At the DFT-HSE06 level, MgCd$_{3}$SeTe$_{3}$ (space group P3m1, trigonal) (-0.75% [11$\bar{2}$0] uniaxial strain) shows a lowest q = 0 optical phonon frequency ν$_{opt}$ (minus sign if imaginary) of 25.83 1/cm.
At the DFT-PBEsol level, Zr$_{2}$O (space group P$\bar{3}$m1, trigonal) shows a lowest q = 0 optical phonon frequency ν$_{opt}$ (minus sign if imaginary) of 107.2 1/cm.
At the PET-OMat-S (machine-learned potential) level, AlB3P2As2 (space group P3m1) (-2% biaxial strain in the (0001) plane) shows a lowest q = 0 optical phonon frequency ν$_{opt}$ (minus sign if imaginary) of 69.32 1/cm.
According to DFT-r2SCAN, Mn2OsSi (space group Pmmm) (+1.2% biaxial strain in the (100) plane) (remark: doubtful) has a lowest q = 0 optical phonon frequency ν$_{opt}$ (minus sign if imaginary) of 134.6 1/cm.
At the PET-OMAD-S (machine-learned potential) level, CdPbBi2 (space group I-42d) shows a lowest q = 0 optical phonon frequency ν$_{opt}$ (minus sign if imaginary) of 16.69 1/cm.
At the DFT-PBEsol level, Rb2BaThS4 (space group P2/m) (on the lattice of Rb2BaThSe4) shows a lowest q = 0 optical phonon frequency ν$_{opt}$ (minus sign if imaginary) of 24.48 1/cm, an average electronic part of the relative permittivity of 4.339 and a long-wavelength refractive index n$_{∞}$ averaged over polarisation directions of 2.083.
According to SevenNet-l3i5 (machine-learned potential), CdAlSbSe (space group R3m, rhombohedral) has a lowest q = 0 optical phonon frequency ν$_{opt}$ (minus sign if imaginary) of 40.03 1/cm.
According to PET-OMat-S (machine-learned potential), Ti$_{2}$CoNiGe$_{2}$ (space group Pmc2$_{1}$, orthorhombic) has a lowest q = 0 optical phonon frequency ν$_{opt}$ (minus sign if imaginary) of 96.32 1/cm.
At the DFT-r2SCAN level, LaCeIr2Ga6 (space group Amm2) (-1% biaxial strain in the (001) plane) shows a lowest q = 0 optical phonon frequency ν$_{opt}$ (minus sign if imaginary) of 52.90 1/cm.
At the DFT-PBEsol level, Pb$_{4}$CGe$_{3}$ (space group P$\bar{4}$m2, tetragonal) (remark: metallic, and in good metals electrons carry most of the heat; the lattice part leaves out scattering by electrons, so may be too high) shows a lowest q = 0 optical phonon frequency ν$_{opt}$ (minus sign if imaginary) of 23.33 1/cm, a directionally averaged lattice thermal conductivity κ$_{L}$ at 300 K of 3.523 W/(m·K), a lattice thermal conductivity perpendicular to the c axis at 300 K of 3.881 W/(m·K), a lattice thermal conductivity κ$_{L}$ along c at 300 K of 2.808 W/(m·K) and an isotropic average of the lattice thermal conductivity tensor at 300 K in the absence of isotopic disorder of 3.559 W/(m·K).
At the MACE-MPA-0 (machine-learned potential) level, Nb5Fe (space group P4/mmm) (+1.6% biaxial strain in the (001) plane) shows a lowest q = 0 optical phonon frequency ν$_{opt}$ (minus sign if imaginary) of 61.10 1/cm.
According to PET-OMat-S (machine-learned potential), Tl$_{2}$HSCl (space group P4mm, tetragonal) has a lowest q = 0 optical phonon frequency ν$_{opt}$ (minus sign if imaginary) of -148.3 1/cm.